[r2SCAN+rVV10 and r2SCAN] rhombohedral In7S10 (indium sulfide) (R32): centre of the most intense infrared absorption band = 263 cm^-1, I_IR of the strongest band = 707 km/mol, total intensity of the IR-active modes = 4899 km/mol, wavenumber of the highest-lying longitudinal polar phonon = 377 cm^-1